AuAsS (space group Pca21, #29) by r2SCAN+D4 => bulk modulus 43 GPa
La2ZnPdO6 (space group P21/c, #14), Zn antisite on the La site by r2SCAN with HSE06 band edges => emission width at 300 K (electron capture at charge 0) 0.44 eV
Y2Pt2Al (space group Immm) by DFT-r2SCAN => interband ε2 (3 eV) 7.0, interband ε2 (5 eV) 7.2
amorphous Hf16.1Al10.5Si8.4O64.9 by DFT-r2SCAN (remark: a learned potential made the glass) => static dielectric constant 11.769
RuAl(110) on C-ended WC(0001) (tungsten carbide structure) by r2SCAN+rVV10 => work of separation 5.82 J/m², work of adhesion (at most twice the metal's surface energy) 5.40 J/m², contact angle 0 degrees, spacing 1.52 Å
Cu2Ga2Te3S (space group C2, #5), Si at the Ga position by DFT-HSE06 (remark: further charges may be stable) => transition level above valence band (+1/-1) 1.30 eV, transition level below conduction band (+1/-1) 0.18 eV
ScZr2SnN2 (20-21) surface (space group P63/mmc, #194) by DFT-r2SCAN => surface energy 1.47 J/m²
Cr2C (space group Pbcn, #60) by DFT-r2SCAN => log moment slope with log volume 2.53, hydrostatic bulk modulus 141 GPa
Ti2Pd2Cu3 (space group C2/m) by DFT-r2SCAN => volume 13.8 Å³ per atom
Ca2FeIr3Ga4 (space group P-4m2) by DFT-r2SCAN => net moment 0.24 μB per atom
V3Cr2Ga2 (space group C2/m, #12) by r2SCAN with spin–orbit coupling => magnetic anisotropy constant 0.087 MJ/m³, magnetic anisotropy energy 0.010 meV per magnetic atom
C8H11ClN4S (space group P-1) by DFT-r2SCAN => r2SCAN gap without the coupling 3.10 eV
cubic HfO2 by HSE12 => calculated band gap 5.93 eV [observed: HfO2 (monoclinic, P21/c): band gap = 5.7 eV]
Au2ZnSnSeTe3 (space group Cm, #8) by optB88-vdW => density of states within about 0.2 eV of the Fermi level 0.198 states/eV per atom
Hg2Ga2S3Se (space group Cm, #8) by DFT-r2SCAN => density of states within about 0.2 eV of the Fermi level 0.371 states/eV per atom
Rb2Ag3In (space group Pmma, #51) by DFT-r2SCAN => root-mean-square Fermi velocity 5.89 10⁵ m/s, plasma frequency along a 2.03 eV, plasma frequency along b 2.03 eV, plasma frequency along c 2.29 eV